DFT results

Q: What does r²SCAN+U give for copper gallium oxide (#119) (remark: with a line 82% as strong at 681 cm⁻¹)?
A: The position of the strongest IR band is 631 cm⁻¹.